Simulation summary

- spinel cadmium indium oxide (Fd-3m, no. 227): DFT-LDA unit cell volume 766.5 Å³, number of formula units Z 8
- HPC-bismuth sesquioxide: DFT (PBE) unit-cell volume (20 atoms) 316.8 Å³
- ordered Hf0.25Zr0.75N (Pm-3m, no. 221): DFT (r2SCAN) unit-cell volume (8 atoms) 95.52 Å³
- hexagonal La2O3 (P-3m1): r2SCAN+D3(BJ) unit cell volume (5 atoms) 81.29 Å³, volume per atom 16.26 Å³
- GaAlO3 (R3c, no. 161): PBEsol+D3(BJ) cell volume (hexagonal axes) 274.8 Å³, number of atoms in the cell 30
- ZrNi2B2 (I4/mmm, no. 139): r2SCAN+rVV10 cell volume (10 atoms) 102.3 Å³, volume per atom 10.23 Å³
- RbNa2Bi (Pmmn, no. 59): r2SCAN+rVV10 cell volume (8 atoms) 297.4 Å³
- Ti3Ta6Mo2W (Immm): hybrid DFT (HSE06) unit-cell volume (Z = 2) 411.0 Å³
- magnetite (triiron tetraoxide) (Fd-3m, no. 227): BEEF-vdW unit-cell volume 603.7 Å³, number of formula units Z 8, volume per atom 10.78 Å³
- BaHfN2 (I-42d): r2SCAN+D3(BJ) volume of the unit cell (Z = 4) 302.4 Å³, volume per atom 18.90 Å³
- Cu2ZnSnTe2Se2 (C2, no. 5): r2SCAN+rVV10 conventional cell volume (Z = 2) 406.1 Å³
- ZnNi2Cu3 (P6/mmm, no. 191): HSE12s unit cell volume (6 atoms) 77.80 Å³
- ZnHfAs2 (R-3m): hybrid DFT (HSE06) volume of the conventional unit cell (hexagonal axes, Z = 3) 237.7 Å³
- Sc5CuAu4 (P4/mmm, no. 123): DFT (r2SCAN) conventional cell volume 189.1 Å³, number of atoms in the cell 10
- V2Co2Au (P4/mbm): MACE-MPA-0 (machine-learned potential) unit cell volume (Z = 2) 129.1 Å³
- Li4Rh4PbSi3 (I4mm, no. 107): r2SCAN+SOC unit cell volume (Z = 2) 409.1 Å³, volume per atom 17.05 Å³
- Tl3ClBr2 (P-3m1, no. 164): DFT (r2SCAN) volume of the conventional unit cell 215.5 Å³, number of formula units Z 1
- rhombohedral Sb (R-3m): PBE+D3(BJ) conventional cell volume (hexagonal axes, 6 atoms) 178.7 Å³
- CoAgSn6 (R-3, no. 148): DFT-LDA volume of the conventional unit cell (hexagonal axes) 553.3 Å³, number of formula units Z 3
- CeLu2Sc2Al5 (R-3m): DFT (r2SCAN) unit-cell volume (hexagonal axes, 30 atoms) 639.9 Å³, volume per atom 21.33 Å³
- La2Ag3Au (Pmm2, no. 25): hybrid DFT (HSE06) volume of the conventional unit cell (Z = 1) 150.3 Å³, volume per atom 25.05 Å³
- B2PN (Cm): DFT (r2SCAN) volume of the unit cell 139.6 Å³, number of formula units Z 4, volume per atom 8.724 Å³
- Ge (germanium): GFN1-xTB (tight binding) unit cell volume 195.1 Å³, number of atoms in the cell 8, volume per atom 24.39 Å³
- GeSi4C4Sn (P3m1, no. 156): rev-vdW-DF2 volume of the unit cell 134.1 Å³, number of atoms in the cell 10